Simulation summary

* tetragonal ordered HfCoIrGa0.5Al0.5 in P-4m2, (001) surface, a half layer of HfGa termination above CoIr: r²SCAN outer atoms move out from slab middle (Hf) -0.20 Å, outer atoms move out from slab middle (Ga) -0.19 Å
* AgZn2GaSe4 in I-42m, (101) surface, ending in half a plane of Ag over Se: r²SCAN outer atoms move out from slab middle (Ag) -0.83 Å
* orthorhombic Y2Mo3O12 in Pbcn, (011) surface, O (out of 3 O) termination above O, MoO, O, O, O, 2 O (out of 3 O) and O: r²SCAN outer atoms move out from slab middle (O) -1.79 Å
* hexagonal Fe(IO3)3 in P63, (10-10) surface, O termination above O, I and O: r²SCAN outer atoms move out from slab middle (O) 0.49 Å
* monoclinic Al8O5(BO4)(BO3)3 in C2/m, (100) surface, O (out of 3 O) termination above O (out of AlO5), a half layer of Al, O, AlO4 (out of AlO5), 2 O (out of 3 O) and B: r²SCAN outer atoms move out from slab middle (O) -0.16 Å
* NaBC4O8 in Cmcm, (101) surface, ending in half a plane of O over half a plane of O, half a plane of C, half a plane of NaB, half a plane of C, half a plane of O, half a plane of O and 2 O: r²SCAN outer atoms move out from slab middle (O) 0.04 Å
* monoclinic MgV2O6 in C2/c, (110) surface, O (out of VO) termination above V (out of VO) and O: r²SCAN outer atoms move out from slab middle (O) -0.06 Å
* tetragonal Ba2TaO4 in I4/mmm, (101) surface, a half layer of O termination above Ba: r²SCAN outer atoms move out from slab middle (O) -0.15 Å